First-principles data

formula; method; remark; electron barrier from the lower sheet into the upper [eV]
GeBi2Te4 on antimonene; r²SCAN+rVV10 with HSE06 band edges; -; -1.25
PtSSe/HfSSe van der Waals heterostructure; r²SCAN+rVV10 with HSE06 band edges; -; 0.858
W0.5Mo0.5Te2/PtSSe van der Waals heterostructure; r²SCAN+rVV10 with HSE06 band edges; -; 0.241
MoTe2/PbBi2Te4 van der Waals heterostructure; r²SCAN+rVV10 with HSE06 band edges; unreliable, as it has next to no gap; 1.18